First-principles data

Calculations on the zirconium niobium rhenium sulfide Zr2NbReS8 [Imm2] with HSE06+D3(BJ) yield a unit-cell volume (24 atoms) of 455.5 Å³.
Calculations on the sodium lanthanum oxide NaLaO2 [R-3m] with r2SCAN yield a unit cell volume (hexagonal axes) of 193.2 Å³ and a number of formula units Z of 3.